Simulation summary

NbTiY<sub>2</sub>Ge<sub>2</sub> (space group P-4m2), neutral Y vacancy, 24-atom supercell
functional: MS2
electronic DOS in a window of about ±0.4 eV centered on the Fermi energy: 0.793 states/eV per atom